Simulation summary

| Compound | Space group | Method | Result | measured |
|---|---|---|---|---|
| monoclinic CoGaF5 | C2/c | HSE06 | highest Co on-site moment magnitude within atom-centered spheres 2.62 Bohr magnetons | - |
| monoclinic ScHf2TiN4 | P2/m | HSE06 | highest Ti on-site moment magnitude within atom-centered spheres 0.62 Bohr magnetons | - |
| monoclinic PdPt2F9 | C2 | HSE06 | highest Pd on-site moment magnitude within atom-centered spheres 0.82 Bohr magnetons | - |
| monoclinic RhH2F6 | C2/c | HSE06 | highest Rh on-site moment magnitude within atom-centered spheres 0.54 Bohr magnetons; highest F on-site moment magnitude within atom-centered spheres 0.12 Bohr magnetons | - |
| monoclinic cesium tetrachloromanganate(II) (Cs2MnCl4) | P21/m | HSE06 | highest Mn on-site moment magnitude within atom-centered spheres 4.30 Bohr magnetons | Cs2MnCl4 (α (low-temperature, K2NiF4 type), I4/mmm): ordered moment = 4.9 μB (for Mn, 4.2 K, neutron diffraction) |
| orthorhombic MnCl2·H2O | Pnma | HSE06 | highest Mn on-site moment magnitude within atom-centered spheres 4.19 Bohr magnetons | - |
| LaMnO4 | I41/amd | HSE06 | highest Mn on-site moment magnitude within atom-centered spheres 1.54 Bohr magnetons | - |
| Sr2Ag2F7 | C2/m | HSE06 | highest Ag on-site moment magnitude within atom-centered spheres 0.30 Bohr magnetons; highest F on-site moment magnitude within atom-centered spheres 0.20 Bohr magnetons | - |
| OsOF3 | P212121 | HSE06 | highest Os on-site moment magnitude within atom-centered spheres 1.03 Bohr magnetons; highest F on-site moment magnitude within atom-centered spheres 0.10 Bohr magnetons | - |
| Cu2(OH)3Cl | C2/m | HSE06 | highest Cu on-site moment magnitude within atom-centered spheres 0.78 Bohr magnetons | - |
| Rb4Hg3F12 | R-3m | HSE06 | highest Hg on-site moment magnitude within atom-centered spheres 0.22 Bohr magnetons; highest F on-site moment magnitude within atom-centered spheres 0.14 Bohr magnetons | - |
| monoclinic MgCoCm2O6 | P21/c | HSE06 | magnitude of the largest Cm magnetic moment within an atomic sphere 6.43 Bohr magnetons; highest Co on-site moment magnitude within atom-centered spheres 1.02 Bohr magnetons | - |
| FeOBr | Pmmn | HSE06 | highest Fe on-site moment magnitude within atom-centered spheres 3.91 Bohr magnetons; highest Br on-site moment magnitude within atom-centered spheres 0.19 Bohr magnetons; highest O on-site moment magnitude within atom-centered spheres 0.18 Bohr magnetons | - |
| trigonal Sr3MnSb2O9 | P-3m1 | HSE06 | highest Mn on-site moment magnitude within atom-centered spheres 4.13 Bohr magnetons | - |
| monoclinic Ba2N2At | C2/c | HSE06 | highest N on-site moment magnitude within atom-centered spheres 0.12 Bohr magnetons | - |
| Mg2FeRuO6 | R3 | HSE06 | highest Fe on-site moment magnitude within atom-centered spheres 3.92 Bohr magnetons; highest Ru on-site moment magnitude within atom-centered spheres 1.56 Bohr magnetons; highest O on-site moment magnitude within atom-centered spheres 0.10 Bohr magnetons | - |